Simulation summary

When a neutral vacant Ru site in tetragonal LaFeRuGe₂ (space group I-4m2, no. 119) (supercell of 25 atoms) is calculated with PBEsol+DMFT, the largest paramagnetic-state d-shell local moment at long times is 1.044 Bohr magnetons and the largest instantaneous d-shell magnetic moment is 2.013 Bohr magnetons.
When cubic MnCo₂Ge (space group Fm-3m, no. 225) (-1.6% isotropic strain within the (001) plane) is calculated with PBEsol+DMFT, the largest paramagnetic-state d-shell local moment at long times is 3.364 Bohr magnetons and the largest instantaneous d-shell magnetic moment is 3.551 Bohr magnetons.
When CoPt5Zn4 (space group P4/mmm) is calculated with PBEsol+DMFT, the largest paramagnetic-state d-shell local moment at long times is 1.697 Bohr magnetons and the largest instantaneous d-shell magnetic moment is 1.902 Bohr magnetons.
When rhombohedral CrRu₂Pb (space group R-3m, no. 166) (fixed CrRu₂Sn cell) is calculated with PBEsol+DMFT, the largest paramagnetic-state d-shell local moment at long times is 2.721 Bohr magnetons and the largest instantaneous d-shell magnetic moment is 3.098 Bohr magnetons.
When the (001) surface of MnB (space group Cmcm) (8.8 Å film) is calculated with PBEsol+DMFT, the largest paramagnetic-state d-shell local moment at long times is 2.956 Bohr magnetons and the largest instantaneous d-shell magnetic moment is 3.246 Bohr magnetons.
When orthorhombic WCoPt (space group Imm2, no. 44) is calculated with PBEsol+DMFT, the largest paramagnetic-state d-shell local moment at long times is 0.289 Bohr magnetons, the largest instantaneous d-shell magnetic moment is 1.486 Bohr magnetons and the quasiparticle mass renormalisation is 1.367.
We ran PBEsol+DMFT on HfNiGe (space group P63mc) and found that its largest paramagnetic-state d-shell local moment at long times is 0.011 Bohr magnetons, its largest instantaneous d-shell magnetic moment is 1.012 Bohr magnetons and its quasiparticle mass renormalisation is 1.118.
When orthorhombic CrSCl (space group Pmmn, no. 59) (+0.5% isotropic strain within the (001) plane) is calculated with PBEsol+DMFT, the largest paramagnetic-state d-shell local moment at long times is 3.123 Bohr magnetons and the largest instantaneous d-shell magnetic moment is 3.321 Bohr magnetons.
When tetragonal HfPdFeGa (space group I-4m2, no. 119) (sheared by +3.6% between the [001] and [110] axes) is calculated with PBEsol+DMFT, the largest paramagnetic-state d-shell local moment at long times is 0.973 Bohr magnetons, the largest instantaneous d-shell magnetic moment is 1.891 Bohr magnetons and the quasiparticle mass renormalisation is 2.432.
When a neutral vacant Nb site (site 3 of 3) in trigonal Nb₃V₂CN₄ (space group P3m1, no. 156) (supercell of 40 atoms) is calculated with PBEsol+DMFT, the largest paramagnetic-state d-shell local moment at long times is 0.171 Bohr magnetons and the largest instantaneous d-shell magnetic moment is 1.722 Bohr magnetons.
We ran PBEsol+DMFT on orthorhombic Sr₂CuO₃ (space group Immm, no. 71) (+3% isotropic strain within the (100) plane) and found that its largest paramagnetic-state d-shell local moment at long times is 0.129 Bohr magnetons, its largest instantaneous d-shell magnetic moment is 0.744 Bohr magnetons and its quasiparticle mass renormalisation is 1.518.
When monoclinic TlFeSe₂ (space group C2/m, no. 12) is calculated with PBEsol+DMFT (remark: not the ground state), the largest paramagnetic-state d-shell local moment at long times is 1.067 Bohr magnetons, the largest instantaneous d-shell magnetic moment is 2.095 Bohr magnetons and the quasiparticle mass renormalisation is 2.058.
We ran PBEsol+DMFT on hexagonal MgCr₆P₄ (space group P-6m2, no. 187) and found that its largest paramagnetic-state d-shell local moment at long times is 0.663 Bohr magnetons and its largest instantaneous d-shell magnetic moment is 2.037 Bohr magnetons.
When cubic Fe₃Ge (space group Fm-3m, no. 225) is calculated with PBEsol+DMFT, the largest paramagnetic-state d-shell local moment at long times is 2.357 Bohr magnetons and the largest instantaneous d-shell magnetic moment is 2.612 Bohr magnetons.
We ran PBEsol+DMFT on Hf2CuCo3 (space group P63/mmc) and found that its largest paramagnetic-state d-shell local moment at long times is 0.452 Bohr magnetons, its largest instantaneous d-shell magnetic moment is 1.502 Bohr magnetons and its quasiparticle mass renormalisation is 1.677.
When tetragonal Fe₂CuAlC (space group P4/mmm, no. 123) is calculated with PBEsol+DMFT, the largest paramagnetic-state d-shell local moment at long times is 0.653 Bohr magnetons, the largest instantaneous d-shell magnetic moment is 1.811 Bohr magnetons and the quasiparticle mass renormalisation is 2.037.